DFT results

Task: estimate the HSE06 hybrid DFT result for NaO2Cl (C2/c).
Answer: unit cell volume (Z = 4) 249.2 Å³

Q: What does PET-OMAD-S (machine-learned potential) give for orthorhombic ScGaAl2N4 (#65)?
A: The unit cell volume is 149.7 Å³, the number of formula units Z is 2 and the volume per atom is 9.357 Å³.

Task: estimate the MACE-MPA-0+D3(BJ) (machine-learned potential) result for monoclinic Th2NAsO (#10).
Answer: unit cell volume 194.6 Å³, number of formula units Z 2 and volume per atom 19.46 Å³

Task: estimate the DFT (PBEsol) result for rhombohedral Ge2SSe (#166).
Answer: unit cell volume (hexagonal axes) 242.1 Å³ and number of atoms in the cell 12

Task: estimate the DFT (PBE) result for zinc-blende SiGe (F-43m).
Answer: unit cell volume 176.7 Å³ and number of atoms in the cell 8

Q: What does DFT (PBE) give for monoclinic ZnIn (#12)?
A: The unit cell volume (4 atoms) is 86.42 Å³ and the volume per atom is 21.61 Å³.

Q: What does r²SCAN+rVV10 give for monoclinic Sc2SnO4 (#14)?
A: The unit cell volume is 777.3 Å³, the number of atoms in the cell is 56 and the volume per atom is 13.88 Å³.

Q: What does r²SCAN+rVV10 give for beta-yttrium disilicate (#12)?
A: The unit cell volume is 284.6 Å³ and the number of atoms in the cell is 22.

Q: What does r2SCAN meta-GGA give for monoclinic Mg2NbPd3Sb3 (#9)?
A: The unit cell volume is 739.8 Å³ and the number of atoms in the cell is 36.

Task: estimate the rev-vdW-DF2 result for orthorhombic C2N2Se2 (#19).
Answer: unit cell volume (Z = 4) 486.1 Å³

Q: What does r2SCAN meta-GGA give for orthorhombic BaPb4Te5 (#71)?
A: The unit cell volume is 735.6 Å³ and the number of atoms in the cell is 20.

Task: estimate the DFT (PBEsol) result for monoclinic In4BAs3Sb2 (#8).
Answer: unit cell volume 536.8 Å³ and number of formula units Z 2

Q: What does r²SCAN+rVV10 give for triclinic Cs2HgZn2Cl6 (#2)?
A: The unit cell volume (11 atoms) is 369.0 Å³.

Q: What does r2SCAN meta-GGA give for tetragonal YInO2S (#99)?
A: The unit cell volume (Z = 1) is 88.81 Å³.

Task: estimate the DFT (PBE) result for tetragonal CrMoN2 (#123) (remark: doubtful).
Answer: unit cell volume 38.54 Å³, number of formula units Z 1 and volume per atom 9.635 Å³

Q: What does DFT (PBE) give for rhombohedral Sr2ScRuO6 (#148)?
A: The unit cell volume (hexagonal axes) is 390.2 Å³ and the number of formula units Z is 3.